## Li<sub>3</sub>Mn<sub>2</sub>FeO<sub>6</sub> (space group C2/m)
r2SCAN+U shifted to the HSE06 gap results
refractive index in the long-wavelength limit: 2.14
ion-clamped dielectric constant: 4.56
index of refraction n for 589 nm light: 2.28
static electronic birefringence: 0.390
optical birefringence at 589 nm: 0.550
direct optical absorption onset E<sub>onset</sub> at 1 μm⁻¹: 2.41 eV

## BaRhF<sub>5</sub> (space group P2<sub>1</sub>2<sub>1</sub>2<sub>1</sub>)
r2SCAN shifted to the HSE06 gap results
refractive index in the long-wavelength limit: 1.69
ion-clamped dielectric constant: 2.84
index of refraction n for 589 nm light: 1.71
static electronic birefringence: 0.031
optical birefringence at 589 nm: 0.038
reciprocal dispersive power: 39

## RhCu<sub>2</sub>Zn<sub>4</sub> (space group Cmmm)
r²SCAN results
zz component of the Rh electric-field-gradient tensor in its principal axis system: -5.31 ×10²¹ V/m²
asymmetry parameter η of the Rh EFG tensor: 0.32
zz component of the Cu electric-field-gradient tensor in its principal axis system: 3.13 ×10²¹ V/m²
asymmetry parameter η of the Cu EFG tensor: 0.25
magnitude of e²qQ/h at the Cu site: 16.7 MHz
highest zero-field quadrupole resonance frequency of the Cu nuclei: 8.42 MHz

## InSbF<sub>6</sub> (space group R-3)
PBEsol results
remark: doubtful: two programs disagree under PBEsol
computed smallest direct gap: 3.235 eV

## Sc<sub>2</sub>IrGa<sub>2</sub> (space group P4/mbm)
r²SCAN results
plasma frequency: 3.85 eV
Fermi-surface rms average of v<sub>F</sub>: 4.55 ×10⁵ m/s
product of electrical resistivity ρ and carrier mean free path λ: 15.5 ×10⁻¹⁶ Ω m²
plasma frequency along the direction where it is lowest: 2.23 eV
maximum plasma energy ħω_p: 5.87 eV
ρ<sub>0λ</sub> along the best axis: 6.84 ×10⁻¹⁶ Ω m²

## NbV<sub>3</sub>Pd<sub>12</sub> (space group P4/mmm)
r²SCAN results
average QTAIM charge of Nb: 1.53 e
average QTAIM charge of V: 1.24 e
average QTAIM charge of Pd: -0.44 e

## Li<sub>2</sub>InGaO<sub>4</sub> (space group I-4)
PBEsol results
electron effective mass: 0.36 m_e

## Ni<sub>4</sub>CuSb (space group C2/m)
r²SCAN results
imaginary dielectric function ε<sub>2</sub> (interband only) at 0.5 eV: 77
imaginary dielectric function ε<sub>2</sub> (interband only) at 0.75 eV: 49
imaginary dielectric function ε<sub>2</sub> (interband only) at 1 eV: 32
imaginary dielectric function ε<sub>2</sub> (interband only) at 1.25 eV: 24
imaginary dielectric function ε<sub>2</sub> (interband only) at 1.5 eV: 19
imaginary dielectric function ε<sub>2</sub> (interband only) at 2 eV: 13